Formula  Symmetry  Case  Method  Remark  Result
TiTaSe4  P2/m  -  r2SCAN+rVV10  -  mean Bader basin volume V_Bader of Ti 9.6 Å3; mean Bader basin volume V_Bader of Ta 13.3 Å3; mean Bader basin volume V_Bader of Se 27.5 Å3
LiCo2F6  P4_2nm  -  r2SCAN+U  -  Néel temperature TN 104 K; TMF 165 K; Curie–Weiss temperature -124 K; energy span of the magnon dispersion 30 meV; largest spin-wave velocity 6.9 km s⁻¹; lowest magnon velocity 4.6 km s⁻¹
Na2Li2IrO4  C2/m  -  r2SCAN meta-GGA  -  magnetic polarization J 0.12 T
K2SnS3 (potassium trithiostannate)  P-1  -  Boltzmann equation in r2SCAN  -  wave-like tunneling fraction of the lattice thermal conductivity at 300 K from the Boltzmann transport equation with r2SCAN 27.00 %; ratio of maximum to minimum directional lattice thermal conductivity at 300 K from the Boltzmann transport equation with the r2SCAN functional 1.76; worst-direction phonon thermal conductivity kph at 300 K (Boltzmann transport, r2SCAN) 0.48 W m-1 K-1; average phonon linewidth-to-frequency ratio at 300 K from the Boltzmann transport equation with r2SCAN 6.50 %; directionally averaged lattice contribution to the thermal conductivity at 300 K (DFT, r2SCAN) 0.60 W m-1 K-1
NbRhSe4  Pmn2_1  -  r2SCAN+rVV10  -  volume 21.7 A^3/atom
tetragonal ZnGa2Te4 (100)/cubic MgAl2O4 (100)  -  -  r2SCAN+rVV10  -  shortest film–substrate distance 1.94 Å
La2AgSn  P2_1/m  -  r2SCAN meta-GGA  -  C46 -4.1 GPa
rhombohedral InSe (0001) on rhombohedral Al2O3 (0001)  -  -  r2SCAN+rVV10 with HSE06 band edges  -  valence band offset ΔEv (positive if lower in Al2O3) 1.60 eV; conduction band offset ΔEc (positive if lower in Al2O3) -5.47 eV
CrS2 (chromium disulfide)  R3m  -  r2SCAN+rVV10  -  single-layer thickness (outermost atoms, center to center) 2.91 Å; monolayer strain on release from the crystal -0.2 %; centre-to-centre layer separation in the crystal 6.05 Å; minimum interlayer atom–atom distance 3.61 Å
TlCu3Co4O12  Im-3  -  r2SCAN+U  One compound that might be among its lowest competing phases, Cu5Co19O32 (structure by analogy, space group R3m, with 56 atoms in its primitive cell), went uncalculated, so the energy above the hull may be too low  energy above the ground-state hull 51 meV per atom
NaSr3PdO6  R-3c  -  r2SCAN meta-GGA  -  minimum palladium–oxygen bond distance d_min 2.00 Å; minimum sodium–oxygen bond distance d_min 2.38 Å; minimum strontium–oxygen bond distance d_min 2.53 Å
Cd8Te7Se  F-43m  F incorporated on the Se sublattice (FSe)  r2SCAN+rVV10 with HSE06 band edges  -  trap level Et − Ev (+1/-1) 1.12 eV; trap depth Ec − Et (+1/-1) 0.27 eV
YPdPt2Ge2  P-3m1  -  r2SCAN meta-GGA  -  hyperbolic spectral bandwidth Δ(ħω) 0.00 eV; average interband contribution to Im(ε) in the 800–2500 nm range 31
LiRh2O4  Fd-3m  -  DFT (PBEsol)  -  net magnetization 0.12 Bohr magnetons per atom
MgZnSe2  P-4m2  Li incorporated on the Zn sublattice (LiZn)  r2SCAN+rVV10 with HSE06 band edges  further charges may be stable  0–0 transition energy for electron capture starting from charge state 0 2.41 eV; relaxation energy for electron capture in charge state 0 0.57 eV; average phonon energy for electron capture in charge state 0 27 meV; lower bound on the electron–phonon coupling strength (Huang–Rhys S) for electron capture at defect charge 0 21.3; classical energy barrier to non-radiative electron capture by the defect in charge state 0 1.47 eV; emission peak energy for radiative electron capture in charge state 0 1.83 eV
Na2CN2 (sodium carbodiimide)  C2/m  holes  r2SCAN with spin–orbit coupling  -  largest ratio of power factor to scattering time at 300 K 24 ×10¹⁰ W/(m K² s); largest ratio of power factor to scattering time at 600 K 45 ×10¹⁰ W/(m K² s); largest ratio of power factor to scattering time at 900 K 54 ×10¹⁰ W/(m K² s)